First-principles data

Formula & Symmetry & Theory & Result \\
\hline
fluorite-type CoSi$_2$ & Fm$\bar{3}$m & DFT (LDA) & unit cell volume 147.8 Å³; number of atoms in the cell 12; volume per atom 12.31 Å³ \\
SnPtS4 & P2/m & PBE+D3(BJ) & volume of the conventional unit cell (6 atoms) 120.2 Å³; volume per atom 20.03 Å³ \\
tetragonal Cd$_2$CuGaTe$_4$ & I$\bar{4}$2m & PET-OMat-S (machine-learned potential) & conventional cell volume (16 atoms) 513.1 Å³; volume per atom 32.07 Å³ \\
Ba2CaPt2 & P4/mbm & DFT-r2SCAN & unit cell volume (Z = 2) 305.7 Å³ \\
SiGe & Pmm2 & GFN1-xTB (tight binding) & unit cell volume (8 atoms) 185.1 Å³ \\
NaTlCoCl4 & P21/m & r2SCAN+U+rVV10 & conventional cell volume 363.0 Å³; number of formula units Z 2 \\
cubic C$_3$GeTa$_4$ & P$\bar{4}$3m & PET-OMat-S (machine-learned potential) & volume of the conventional unit cell 131.0 Å³; number of formula units Z 1 \\
NaSb2 & Fd-3m & PBEsol+D3(BJ) & cell volume 671.0 Å³; number of atoms in the cell 24; volume per atom 27.96 Å³ \\